Formula; Space group; Method; Formation energy [eV/atom]
V2Pd5Au; Pbam; r²SCAN; -0.27